DFT results

RbTlS4 (P1) by r2SCAN+rVV10 → magnetic moment 0.00 μB per formula unit
γ-Ag2WO4 (Fd-3m) by r2SCAN → net moment per formula unit 0.00 μB